Simulation summary

compound	space group	theory	result
monoclinic NbPbRbS₄	P2₁/m	r2SCAN+rVV10	conduction-band effective mass at 9° from the a axis 1.4 m_0; me* along b 2.3 m_0; electron effective mass at 9° from the normal to the ab plane 11 m_0
hexagonal SSeZr	P6₃mc	r2SCAN+rVV10	electron eff. mass (ab plane) 0.51 m_0; effective electron mass in the c direction 28 m_0
NaTlSrF6	P-31c	r²SCAN	electron eff. mass (ab plane) 0.87 m_0; effective electron mass in the c direction 0.92 m_0
triclinic CoO₂₄P₆V₃	P1	r2SCAN+U	effective mass of electrons at an angle of 16° to the normal of the (100) plane 9.6 m_0; electron m* at 21° relative to [011] 10 m_0; electron m* at 16° relative to [11−1] 11 m_0
rhombohedral Ni₅O₂₄P₆V	R3	r2SCAN+U	electron eff. mass (ab plane) 7.5 m_0
Ca3Fe3(AsO4)4	P21/c	r2SCAN+U	me* along b 0.49 m_0; effective mass of electrons at an angle of 22° to the normal of the (100) plane 0.51 m_0; effective electron mass m*e (∥ [10−1]) 0.54 m_0
trigonal Cl₆CuPtTl	P312	r2SCAN+rVV10	electron eff. mass (ab plane) 1.5 m_0; effective electron mass in the c direction 1.3 m_0
triclinic C₁₂H₁₈Cl₂N₂PdS	P-1	r2SCAN+rVV10	conduction-band effective mass at 19° from the a axis 6.8 m_0; electron m* at 19° relative to [110] 9.1 m_0
CsCdBr2F	P4/mmm	r2SCAN+rVV10	electron eff. mass (ab plane) 0.24 m_0; effective electron mass in the c direction 0.41 m_0
monoclinic O₂S₂Tl₂U	C2/m	r2SCAN+rVV10	me* along b 2.8 m_0; effective electron mass in the c direction 11 m_0
monoclinic Se₄SiTl₄	C2/c	r2SCAN+rVV10	me* along b 0.34 m_0; conduction-band effective mass at 3° from the a axis 0.61 m_0; electron effective mass at 3° from the normal to the ab plane 3.1 m_0
trigonal CaO₆SiTe	P312	r²SCAN	electron eff. mass (ab plane) 0.50 m_0; effective electron mass in the c direction 0.90 m_0
tetragonal AuCd₂GaTe₄	I-42m	r2SCAN+rVV10	electron eff. mass (ab plane) 0.059 m_0; effective electron mass in the c direction 0.053 m_0
monoclinic Cl₆HgOs	C2/c	r2SCAN+rVV10	me* along b 15 m_0; electron m* at 6° relative to [101] 20 m_0; electron m* at 19° relative to [10−1] 47 m_0
orthorhombic BaCuLaSSeTe	Pnma	r2SCAN+rVV10	me* along b 0.38 m_0; electron effective mass me* along the a direction 0.88 m_0; effective electron mass in the c direction 1.6 m_0
trigonal Cs₂Gd₂S₃Se	P3m1	r2SCAN+rVV10	electron eff. mass (ab plane) 0.55 m_0; effective electron mass in the c direction 0.61 m_0
tetragonal As₄Ba₄Hf	P4₂/nmc	r2SCAN+rVV10	electron eff. mass (ab plane) 0.55 m_0; effective electron mass in the c direction 1.2 m_0
monoclinic AsBiO₃	P2₁/c	r2SCAN+rVV10	me* along b 0.49 m_0; effective mass of electrons at an angle of 17° to the normal of the (100) plane 0.58 m_0; electron effective mass me* at 17° from c 0.94 m_0
orthorhombic H₃KRb₂	Immm	r2SCAN+rVV10	electron effective mass me* along the a direction 0.45 m_0; me* along b 0.51 m_0; effective electron mass in the c direction 0.58 m_0
rhombohedral B₆H₃HoO₁₂	R3c	r²SCAN	electron eff. mass (ab plane) 0.69 m_0; effective electron mass in the c direction 0.83 m_0
tetragonal Bi₄Ca₈H₂O	I4/mmm	r2SCAN+rVV10	electron eff. mass (ab plane) 0.72 m_0; effective electron mass in the c direction 1.4 m_0
RbLiNbF6	P-31c	r²SCAN	electron eff. mass (ab plane) 32 m_0
monoclinic dysprosium oxymolybdate (Dy₂MoO₆)	C2/c	r²SCAN	electron effective mass me* at 6° from c 4.5 m_0; effective mass of electrons at an angle of 6° to the normal of the (100) plane 25 m_0; me* along b 39 m_0
monoclinic BK₂NaO₃	C2	r²SCAN	me* along b 0.54 m_0; effective mass of electrons at an angle of 3° to the normal of the (100) plane 0.55 m_0; electron effective mass me* at 3° from c 0.57 m_0
orthorhombic B₃Be₂KO₇	Pmn2₁	r²SCAN	effective electron mass in the c direction 0.53 m_0; electron effective mass me* along the a direction 0.69 m_0; me* along b 0.83 m_0
rhombohedral Bi₂MnO₆Pd	R3	r2SCAN+U	electron eff. mass (ab plane) 1.2 m_0; effective electron mass in the c direction 1.5 m_0
monoclinic AgNa₃Np₂Te₆	C2/m	r2SCAN+rVV10	electron effective mass me* along the a direction 12 m_0; me* along b 21 m_0
tetragonal AuTe₂Y	P-42₁m	r2SCAN+rVV10	electron eff. mass (ab plane) 0.21 m_0; effective electron mass in the c direction 0.76 m_0
monoclinic F₆NaV	C2/m	r²SCAN	out-of-plane (⊥ ab) electron effective mass m* 20 m_0; me* along b 21 m_0; electron effective mass me* along the a direction 24 m_0
C4H8Br2CuN2O4	C2/c	r2SCAN+rVV10	electron effective mass me* at 4° from c 14 m_0; me* along b 24 m_0
hexagonal FrPSn	P6₃mc	r2SCAN+rVV10	electron eff. mass (ab plane) 0.21 m_0; effective electron mass in the c direction 0.14 m_0
triclinic C₁₆H₁₁Cl₂NO₄	P-1	r2SCAN+rVV10	electron effective mass at 2° from the b axis 6.5 m_0; effective mass of electrons at an angle of 7° to the normal of the (100) plane 19 m_0